Computed values

With DFT (r2SCAN), we obtain for intermetallic BaPd2Al in Pmmn an imaginary part of the interband dielectric function at 0.5 eV of 38, an imaginary part of the interband dielectric function at 0.75 eV of 26, an imaginary part of the interband dielectric function at 1 eV of 26, an imaginary part of the interband dielectric function at 1.25 eV of 23, an imaginary part of the interband dielectric function at 1.5 eV of 24 and an imaginary part of the interband dielectric function at 2 eV of 10.
With DFT (r2SCAN), we obtain for HfTi3In2C2 (hafnium titanium indium carbide) in P3m1 a calculated E_gap with SO coupling of 0.00 eV.
With DFT (r2SCAN), we obtain for CaTiIr2Ge (calcium titanium iridium germanide) in I-4m2 a mean Bader basin volume V_Bader of Ca of 13.0 Å³, a mean Bader basin volume V_Bader of Ti of 10.3 Å³, a mean Bader basin volume V_Bader of Ir of 26.3 Å³ and a mean Bader basin volume V_Bader of Ge of 16.4 Å³.
With HSE06 + spin-orbit coupling, we obtain for BaMg4Si3 (barium magnesium silicide) in P4/mmm a σ/τ (undoped, 300 K) of 27 ×10¹⁸ per Ω m s, a σ/τ (undoped, 600 K) of 31 ×10¹⁸ per Ω m s and a σ/τ (undoped, 900 K) of 37 ×10¹⁸ per Ω m s.